compound; symmetry; theory; result
TlTeF5; #62; r2SCAN+rVV10 and r2SCAN; "electron Frohlich coupling 7.18; hole Frohlich coupling 9.96; mean longitudinal polar phonon 29 meV"
CaCo2O4; Pnma; r2SCAN+U; "electron Frohlich coupling 1.33; electron polaron binding 93 meV; electron polaron mass 2.8 m_e; hole Frohlich coupling 2.00; hole polaron binding 142 meV; hole polaron mass 6.9 m_e"